DFT results

Formula  Space group  Functional  Remark  Magnetic moment [μB/formula unit]
Ba4Zn  I4/mmm  r2SCAN+rVV10  -  0.00
Co2(PO4)(OH)  Cc  r2SCAN  -  0.00
Li2TiCrSe4  P2/m  HSE06  -  4.0
zinc orthoarsenite  Pbam, no. 55  r2SCAN  -  0.00
pyrite-type ruthenium dioxide  -  SCAN  in its own antiferromagnetic order  0.00
MnRu4  R-3m  r2SCAN  -  0.00
RbIrPO₆  P312, no. 149  HSE06  another spin order may be lower  1.00
RbSn  C2/c, no. 15  PBE  -  0.00
ErB₃O₆  P2₁, no. 4  PBE  4f moments left out  0.00
KPt2Se3  P-3m1  r2SCAN+rVV10  -  0.00
Ga₂CrO₅  P2/m, no. 10  r2SCAN+U  the magnetic order is undecided  2.0
Cr₂Fe₅Ni  I4/mmm, no. 139  PBEsol  doubtful; another spin order may be lower  4.15
nickel sulfate  Cmcm, no. 63  MS2  in its own antiferromagnetic order  0.00
RbCuAl(PO4)2  P21/c  r2SCAN+U  -  0.00
Sc₃N  P6₃/mmc, no. 194  r2SCAN  -  1.78
CuPtS2  P42/mmc  r2SCAN+rVV10  -  0.00
ScTiRu₂  Fm3̄m, no. 225  r2SCAN  -  0.00
Ca₂SnGe₃O₉  P1̄, no. 2  r2SCAN  -  0.00
Ti₂CrCo  Fm3̄m, no. 225  r2SCAN  -  2.4
BeGaHfN3  Cc  r2SCAN  -  0.00
MoCo  R3̄m, no. 166  WC  not the ground state  0.56
VTcBr₂Cl₄  C2, no. 5  r2SCAN  -  0.00
RuAg₄  R3̄m, no. 166  LDA  -  0.00
LiAg₇Cd₁₆Al₈S₃₂  I4̄2m, no. 121  r2SCANh  -  0.00
CsCu₂VSe₄  Ama2, no. 40  r2SCAN+rVV10  -  0.00
CuCo2Ni  Pmm2  PBE  another spin order may be lower  3.91
YNiIn₂  Cmcm, no. 63  r2SCAN  -  0.00
Cd₂Al₄Cr₃Te₁₂  P3̄m1, no. 164  r2SCAN+rVV10  the magnetic order is undecided  9.90
Cd₃Mn₂ZnO₆  Cm, no. 8  PBE  another spin order may be lower  9.69
MnTiO3  R3c  r2SCAN+rVV10  -  0.00
CaGaSnN₃  Cc, no. 9  HSE06  -  0.00
ScFe₃Ge₂  P6/mmm, no. 191  r2SCAN  -  0.00